As₂Se₂S [R3m] / r2SCAN+rVV10 shifted to the HSE06 gap / calculated absorption edge offset above E_g 0.07 eV / photon energy at which the direct absorption coefficient reaches 10 μm⁻¹ 1.40 eV / absorption coefficient at 589 nm from direct transitions 53 per μm / ideal solar conversion efficiency of a 0.5 micron thick PV cell without phonon-assisted absorption 30.4 %
ordered Cd₀.₅Zn₀.₅O [Pmn2₁] / r2SCAN shifted to the HSE06 gap / calculated absorption edge offset above E_g 0.01 eV / photon energy at which the direct absorption coefficient reaches 10 μm⁻¹ 1.96 eV / absorption coefficient at 589 nm from direct transitions 11 per μm / ideal solar conversion efficiency of a 0.5 micron thick PV cell without phonon-assisted absorption 31.9 %
Sr₂AgBiS₄ [P2/m] / r2SCAN shifted to the HSE06 gap + SOC / calculated absorption edge offset above E_g 0.29 eV / photon energy at which the direct absorption coefficient reaches 10 μm⁻¹ 2.64 eV / absorption coefficient at 589 nm from direct transitions 4.3 per μm / ideal solar conversion efficiency of a 0.5 micron thick PV cell without phonon-assisted absorption 24.6 %
Ca₃TcO₆ [R3̄] / r2SCAN shifted to the HSE06 gap / calculated absorption edge offset above E_g 0.17 eV / photon energy at which the direct absorption coefficient reaches 10 μm⁻¹ 1.67 eV / ideal solar conversion efficiency of a 0.5 micron thick PV cell without phonon-assisted absorption 15.9 %